Computed values

Compound, Symmetry, Method, Remark, Result
CsInI₃, Pm3̄m, r²SCAN+rVV10, -, volume of the conventional unit cell (5 atoms) 220.2 Å³
Li₃SbSe₃, R3c, DFT-r2SCAN, -, volume of the conventional unit cell (hexagonal axes) 966.0 Å³; number of atoms in the cell 42
Ru₇Co, Pmmm, DFT-PBE, -, volume of the conventional unit cell 107.8 Å³; number of atoms in the cell 8
LaCu₃, R3̄m, r²SCAN+rVV10, -, volume of the conventional unit cell (hexagonal axes) 597.6 Å³; number of formula units Z 9
PtPbCSn, P3m1, rev-vdW-DF2, -, volume of the conventional unit cell 169.8 Å³; number of formula units Z 2; volume per atom 21.22 Å³
LiCoF₄, P2₁/c, MACE-MPA-0 (machine-learned potential), not the ground state, volume of the conventional unit cell 140.3 Å³; number of formula units Z 2
ZnCdSn2P2As2, C2, PET-MAD-S 1.6 (machine-learned potential), -, volume of the conventional unit cell (16 atoms) 406.0 Å³
Al7B18, P6/mmm, DFT-r2SCAN, -, volume of the conventional unit cell 221.7 Å³; number of atoms in the cell 25
SrSbH, P21/m, r²SCAN+rVV10, -, volume of the conventional unit cell 153.5 Å³; number of formula units Z 2
Cr₂ReO₆, P4₂/mnm, DFT-r2SCAN, -, volume of the conventional unit cell (18 atoms) 183.8 Å³
PtNi3GeSi3, Pm, BLYP, -, volume of the conventional unit cell 115.3 Å³; number of formula units Z 1
CaCu₄Sn, F4̄3m, DFT-r2SCAN, -, volume of the conventional unit cell (24 atoms) 370.8 Å³